Computed values

At the vdW-DF2 level, Al3Ga5C2O8 (P1) shows an energy relative to the composition-weighted average of Al4CO4 and Ga4CO4 in their Cmc21 forms of -7.215 meV per atom.